{"formula": "La2Si2O7", "sg": "C2/m", "case": "Al on Si's site", "xc": "r²SCAN with HSE06 band edges", "zero-phonon transition energy for electron capture by the q = 0 defect [eV]": 5.20, "reorganization energy for electron capture by the q = 0 defect [eV]": 1.14, "average phonon energy for electron capture in charge state 0 [meV]": 56, "lower limit on the Huang–Rhys factor for electron capture by a center of charge 0": 20.5, "classical nonradiative multiphonon (NMP) barrier for electron capture in charge state 0 [eV]": 3.59, "emission maximum assuming radiative electron capture by a center of charge 0 [eV]": 4.05}
{"formula": "pseudocubic Si₃P₄", "sg": "P-43m, #215", "case": "C substituting for P", "xc": "r²SCAN with HSE06 band edges", "ZPL position for hole capture by a center of charge -1 [eV]": 0.61, "lattice relaxation energy for hole capture by the -1 charge state [eV]": 0.18, "mean phonon energy E_ph for capture of a hole by the -1 charge state [meV]": 43, "lower bound on the Huang–Rhys factor S for hole capture in charge state -1": 4.2, "classical NMP hole-capture barrier (initial charge state -1) [eV]": 0.26, "PL band maximum ħω_max for radiative capture of a VBM hole in charge state -1 [eV]": 0.43}
{"formula": "beta-Si3N4", "sg": "P63/m", "case": "interstitial Ag", "xc": "r²SCAN with HSE06 band edges", "ZPL position for hole capture by a center of charge 0 [eV]": 4.45, "lattice relaxation energy for hole capture by the 0 charge state [eV]": 0.87, "mean phonon energy E_ph for capture of a hole by the 0 charge state [meV]": 78, "lower bound on the Huang–Rhys factor S for hole capture in charge state 0": 11.2, "classical NMP hole-capture barrier (initial charge state 0) [eV]": 3.69, "PL band maximum ħω_max for radiative capture of a VBM hole in charge state 0 [eV]": 3.58}
{"formula": "SrMoN₃", "sg": "P1, #1", "case": "Mo vacancy, site 1a at 0.48 0.51 0.98", "xc": "r²SCAN with HSE06 band edges", "remark": "further charges may be stable", "zero-phonon transition energy for electron capture by the q = +3 defect [eV]": 0.86, "reorganization energy for electron capture by the q = +3 defect [eV]": 0.39, "average phonon energy for electron capture in charge state +3 [meV]": 58, "classical nonradiative multiphonon (NMP) barrier for electron capture in charge state +3 [eV]": 0.15, "emission maximum assuming radiative electron capture by a center of charge +3 [eV]": 0.48, "emission FWHM at room temperature for electron capture in charge state +3 [eV]": 0.39}